At the r2SCAN level, α-dilithium oxide (Li2O) shows a lattice vibrational entropy at 50 K of 0.3 J/(mol K), a lattice vibrational entropy at 100 K of 3.3 J/(mol K), a lattice vibrational entropy at 200 K of 18.0 J/(mol K), a lattice vibrational entropy at 298 K of 35.4 J/(mol K), a lattice vibrational entropy at 600 K of 78.0 J/(mol K) and a lattice vibrational entropy at 1000 K of 114.0 J/(mol K). In the lab, Li2O (Fm-3m) shows a standard entropy of 9.1 cal/(mol K) (298 K).
At the r2SCAN level, the yttrium copper oxide YCu2O4 (I41/a, No. 88) shows a lattice vibrational entropy at 50 K of 5.6 J/(mol K), a lattice vibrational entropy at 100 K of 27.3 J/(mol K), a lattice vibrational entropy at 200 K of 81.2 J/(mol K), a lattice vibrational entropy at 298 K of 129.5 J/(mol K), a lattice vibrational entropy at 600 K of 235.2 J/(mol K) and a lattice vibrational entropy at 1000 K of 320.6 J/(mol K).
According to r2SCAN, the magnesium zinc sulfide MgZnS2 (P3m1, No. 156) has a lattice vibrational entropy at 50 K of 10.0 J/(mol K), a lattice vibrational entropy at 100 K of 32.8 J/(mol K), a lattice vibrational entropy at 200 K of 76.4 J/(mol K), a lattice vibrational entropy at 298 K of 110.0 J/(mol K), a lattice vibrational entropy at 600 K of 175.2 J/(mol K) and a lattice vibrational entropy at 1000 K of 225.2 J/(mol K).
According to r2SCAN, GeO8Si3 (P3221, No. 154) has a lattice vibrational entropy at 50 K of 12 J/(mol K), a lattice vibrational entropy at 100 K of 44 J/(mol K), a lattice vibrational entropy at 200 K of 115 J/(mol K), a lattice vibrational entropy at 298 K of 180 J/(mol K), a lattice vibrational entropy at 600 K of 334 J/(mol K) and a lattice vibrational entropy at 1000 K of 470 J/(mol K).
According to r2SCAN, FeB-type PtY has a lattice vibrational entropy at 50 K of 13.2 J/(mol K), a lattice vibrational entropy at 100 K of 35.6 J/(mol K), a lattice vibrational entropy at 200 K of 66.2 J/(mol K), a lattice vibrational entropy at 298 K of 85.2 J/(mol K), a lattice vibrational entropy at 600 K of 119.6 J/(mol K) and a lattice vibrational entropy at 1000 K of 145.0 J/(mol K).
According to r2SCAN, lanthanum(III) phosphate (LaPO4) (P6222, No. 180) has a lattice vibrational entropy at 50 K of 9.0 J/(mol K), a lattice vibrational entropy at 100 K of 32.4 J/(mol K), a lattice vibrational entropy at 200 K of 78.0 J/(mol K), a lattice vibrational entropy at 298 K of 114.6 J/(mol K), a lattice vibrational entropy at 600 K of 196.8 J/(mol K) and a lattice vibrational entropy at 1000 K of 266.4 J/(mol K). In experiments on LaPO4 (monazite, P21/c), the standard entropy is 108.7 J/(mol K) (298 K).
At the r²SCAN+rVV10 level, Cu2WSe4 (I-42m) shows a lattice vibrational entropy at 50 K of 37.8 J/(mol K), a lattice vibrational entropy at 100 K of 98.0 J/(mol K), a lattice vibrational entropy at 200 K of 191.8 J/(mol K), a lattice vibrational entropy at 298 K of 255.5 J/(mol K), a lattice vibrational entropy at 600 K of 373.8 J/(mol K) and a lattice vibrational entropy at 1000 K of 462.0 J/(mol K).
According to r²SCAN+U, FeGeMoO6 (P42nm, No. 102) has a lattice vibrational entropy at 50 K of 4.5 J/(mol K), a lattice vibrational entropy at 100 K of 24.3 J/(mol K), a lattice vibrational entropy at 200 K of 83.7 J/(mol K), a lattice vibrational entropy at 298 K of 141.3 J/(mol K), a lattice vibrational entropy at 600 K of 271.8 J/(mol K) and a lattice vibrational entropy at 1000 K of 380.7 J/(mol K).
According to r2SCAN, HfO6SrTe (P-31c, No. 163) has a lattice vibrational entropy at 50 K of 18.0 J/(mol K), a lattice vibrational entropy at 100 K of 54.0 J/(mol K), a lattice vibrational entropy at 200 K of 125.1 J/(mol K), a lattice vibrational entropy at 298 K of 185.4 J/(mol K), a lattice vibrational entropy at 600 K of 318.6 J/(mol K) and a lattice vibrational entropy at 1000 K of 427.5 J/(mol K).
At the r2SCAN level, intermetallic Ca2Pd2Al (C2/c, No. 15) shows a lattice vibrational entropy at 50 K of 18.5 J/(mol K), a lattice vibrational entropy at 100 K of 62.0 J/(mol K), a lattice vibrational entropy at 200 K of 130.5 J/(mol K), a lattice vibrational entropy at 298 K of 176.5 J/(mol K), a lattice vibrational entropy at 600 K of 261.5 J/(mol K) and a lattice vibrational entropy at 1000 K of 324.5 J/(mol K).
At the r2SCAN level, the strontium zinc oxide Sr2ZnO3 (C2/c, No. 15) shows a lattice vibrational entropy at 50 K of 12.6 J/(mol K), a lattice vibrational entropy at 100 K of 45.6 J/(mol K), a lattice vibrational entropy at 200 K of 109.2 J/(mol K), a lattice vibrational entropy at 298 K of 157.8 J/(mol K), a lattice vibrational entropy at 600 K of 253.8 J/(mol K) and a lattice vibrational entropy at 1000 K of 328.2 J/(mol K).
According to r2SCAN, La2OS2 (P21/c) has a lattice vibrational entropy at 50 K of 14.0 J/(mol K), a lattice vibrational entropy at 100 K of 48.0 J/(mol K), a lattice vibrational entropy at 200 K of 109.0 J/(mol K), a lattice vibrational entropy at 298 K of 152.5 J/(mol K), a lattice vibrational entropy at 600 K of 235.5 J/(mol K) and a lattice vibrational entropy at 1000 K of 298.0 J/(mol K).
According to r2SCAN, GeRuS (Pmn21, No. 31) has a lattice vibrational entropy at 50 K of 3.3 J/(mol K), a lattice vibrational entropy at 100 K of 17.1 J/(mol K), a lattice vibrational entropy at 200 K of 48.6 J/(mol K), a lattice vibrational entropy at 298 K of 73.2 J/(mol K), a lattice vibrational entropy at 600 K of 122.1 J/(mol K) and a lattice vibrational entropy at 1000 K of 159.6 J/(mol K).
According to r²SCAN+rVV10, 1T-rhodium ditelluride (RhTe2) (P-3m1, No. 164) has a lattice vibrational entropy at 50 K of 16.8 J/(mol K), a lattice vibrational entropy at 100 K of 47.1 J/(mol K), a lattice vibrational entropy at 200 K of 91.2 J/(mol K), a lattice vibrational entropy at 298 K of 119.7 J/(mol K), a lattice vibrational entropy at 600 K of 171.0 J/(mol K) and a lattice vibrational entropy at 1000 K of 208.8 J/(mol K).
At the r2SCAN level, BaZr2O5 (C2/m) shows a lattice vibrational entropy at 50 K of 18.4 J/(mol K), a lattice vibrational entropy at 100 K of 55.2 J/(mol K), a lattice vibrational entropy at 200 K of 127.2 J/(mol K), a lattice vibrational entropy at 298 K of 186.4 J/(mol K), a lattice vibrational entropy at 600 K of 309.6 J/(mol K) and a lattice vibrational entropy at 1000 K of 407.2 J/(mol K).
According to r²SCAN+rVV10, the thallium terbium selenide TlTbSe2 (R-3m, No. 166) has a lattice vibrational entropy at 50 K of 38.4 J/(mol K), a lattice vibrational entropy at 100 K of 86.0 J/(mol K), a lattice vibrational entropy at 200 K of 148.0 J/(mol K), a lattice vibrational entropy at 298 K of 186.4 J/(mol K), a lattice vibrational entropy at 600 K of 255.2 J/(mol K) and a lattice vibrational entropy at 1000 K of 306.0 J/(mol K).